Within HSE06, As2CaP (space group P-1) is found to have an assured hole density-of-states effective mass (HSE06) of 0.53 m₀. TaV5 (space group P63/mmc) was studied in r2SCAN, where its average Bader charge of Ta equals 0.13 e and its average Bader charge of V equals -0.03 e. Ba2GdNbO6 double perovskite (space group I4/m) was studied in r2SCANh, where its ΔE_f equals -3.36 eV per atom. Within r2SCAN+rVV10, HgIn6Te4 (space group P-1) is found to have a second-order elastic constant C11 of 61.5 GPa, a second-order elastic constant C12 of 14.9 GPa, a second-order elastic constant C13 of 28.9 GPa, a second-order elastic constant C22 of 63.2 GPa, a second-order elastic constant C23 of 26.5 GPa and a second-order elastic constant C33 of 64.2 GPa. O5PPbSb (space group P-1) was studied in r2SCAN shifted to the HSE06 gap, where its refractive index in the long-wavelength limit equals 2.00, its electronic dielectric constant equals 3.99, its RI at 589 nm equals 2.05, its birefringence in the long-wavelength limit equals 0.072, its 589 nm birefringence equals 0.081 and its Abbe number equals 28. Cl on O's site in amorphous GeO2 (mean over sites) was studied in r2SCAN (remark: the same calculation in HSE06 failed its lab check; a learned potential made the glass), where its transition level ε(+/0) measured from the VBM equals 3.01 eV, its transition level ε(0/−) measured from the VBM equals 2.81 eV and its transition level ε(+/−) measured from the VBM equals 2.91 eV. Within PBEsol+DMFT, CrSe2V (space group P-4m2) is found to have a maximum long-time d-shell magnetic moment in the paramagnetic phase of 0.180 Bohr magnetons, a maximum equal-time d-shell moment of 2.014 Bohr magnetons and a quasiparticle mass enhancement factor m*/m_b of 1.340. cubic CdSe(110)/rhombohedral BaSnF6(01-12) was studied in r2SCAN+rVV10, where its ideal work of separation equals 0.33 J/m^2, its shortest interatomic distance across the interface equals 2.37 Å and its interfacial dipole shift equals 0.12 eV.